Simulation summary

compound & symmetry & system & theory & surface energy [J/m²] \\
\hline
KCrV$_{2}$O$_{7}$ (potassium chromium vanadium oxide) & P2/c & (11$\bar{2}$)-oriented surface, outermost layer a half-occupied layer of O, subsurface a half-occupied layer of O and O & r2SCAN+U & 0.85 \\